Calculated properties

compound, space group, theory, remark, result
Pb5Se4Te, "R-3m, rhombohedral", GFN1-xTB (tight binding), -, cell volume (hexagonal axes) 802.8 Å³; number of formula units Z 3
Sc2TaZn6, "P6/mmm, hexagonal", optB88-vdW, -, cell volume (Z = 1) 149.5 Å³
Li2S, Pnma, r2SCAN+rVV10, -, cell volume (Z = 4) 170.9 Å³
Ba2Ta2O7, "Fd-3m, cubic", PET-MAD-S 1.6 (machine-learned potential), -, cell volume 1301 Å³; number of formula units Z 8
K3CeSm3S8, "R-3m, rhombohedral", r2SCAN+rVV10, -, "cell volume (hexagonal axes, Z = 3) 1277 Å³"
Sc2Ge, P-3m1, optPBE-vdW, -, cell volume 75.78 Å³; number of formula units Z 1
LiFeSn2O6, "R3, rhombohedral", rigid-ion Morse (force field), not the ground state, cell volume (hexagonal axes) 329.8 Å³; number of formula units Z 3
Rb8Ta6O19, R-3, r2SCAN, -, cell volume (hexagonal axes) 2127 Å³; number of atoms in the cell 99